DFT results

We ran DFT-LDA on Tl8Al (I4/mmm) and found that its unit-cell volume is 479.5 Å³, its number of atoms in the cell is 18 and its volume per atom is 26.64 Å³.